Simulation summary

## HgCdS2 in Pmn21, S on Hg's site
r²SCAN+rVV10 with HSE06 band edges results
remark: further charges may be stable
number of unpaired electrons in the +2 charge state: 0.00
number of unpaired electrons in the +1 charge state: 1
number of unpaired electrons in the 0 charge state: 0.00

## rhombohedral HgCd₂O₃ in R3̄m, No. 166, mercury-on-cadmium antisite (Hg_Cd)
r²SCAN with HSE06 band edges results
number of unpaired electrons in the +1 charge state: 1
number of unpaired electrons in the 0 charge state: 0.00

## orthorhombic SrCaZnP₂ in Cmc2₁, No. 36, oxygen replacing phosphorus (O_P), site 4a at 0 0.42 0.8
r²SCAN with HSE06 band edges results
remark: further charges may be stable
number of unpaired electrons in the +1 charge state: 0.00
number of unpaired electrons in the 0 charge state: 1

## sinoite (Si₂ON₂), nitrogen-on-oxygen antisite (N_O)
r²SCAN with HSE06 band edges results
number of unpaired electrons in the 0 charge state: 1
number of unpaired electrons in the -1 charge state: 0.00